Calculated properties

r2SCAN gives rhombohedral OsRb<sub>6</sub>F<sub>12</sub> (space group #148) a unit-cell volume (hexagonal axes) of 1387 Å³ and a number of formula units Z of 3.
LDA predicts that alpha-titanium(III) chloride (space group #148) has a unit-cell volume (hexagonal axes) of 491.3 Å³ and a number of atoms in the cell of 24.
r2SCAN+D3(BJ) gives Sc3CuO (space group P4/mbm) a unit-cell volume (Z = 2) of 157.7 Å³ and a volume per atom of 15.77 Å³.
r2SCAN gives ZnBe4Te5 (space group R3m) a unit-cell volume (hexagonal axes) of 1429 Å³ and a number of formula units Z of 6.